Calculated properties

orthorhombic CsRbLi4As2 (cesium rubidium lithium arsenide) in Pmm2
functional: rVV10+SOC
average volume per atom: 26.2 Å³ per atom

tetragonal BiCa2Cs2Sb in P4mm
functional: HISS+SOC
average volume per atom: 44.6 Å³ per atom

trigonal Cd2HgSSe2 in P3m1
functional: PBEsol+D3
average volume per atom: 27.0 Å³ per atom

trigonal BaO6PoTi in P-31c
functional: DFT-r2SCAN
average volume per atom: 16.0 Å³ per atom

tetragonal intermetallic Ir8Cu in I4/mmm
functional: r2SCAN+rVV10
average volume per atom: 13.9 Å³ per atom

Cs2RuO2Cl4 in I4/mmm
functional: DFT-PBEsol
average volume per atom: 28.3 Å³ per atom

tetragonal intermetallic CaY2Pt3 in P4/mmm
functional: DFT-r2SCAN
average volume per atom: 21.2 Å³ per atom

monoclinic KNa2In3I6 (potassium sodium indium iodide) in C2/m
functional: r2SCAN+rVV10
average volume per atom: 38.9 Å³ per atom